{"compound": "K3MnCrO8", "space_group": "R3m", "system": "interstitial O", "method": "r2SCAN with HSE06 band edges", "unpaired electrons (charge +1)": 1, "unpaired electrons (charge 0)": 0.00}
{"compound": "hexagonal PaNiAs", "space_group": "#187", "method": "r2SCAN", "interband ε2 (0.5 eV)": 60, "interband ε2 (0.75 eV)": 49, "interband ε2 (1 eV)": 30, "interband ε2 (1.25 eV)": 29, "interband ε2 (1.5 eV)": 17, "interband ε2 (2 eV)": 23}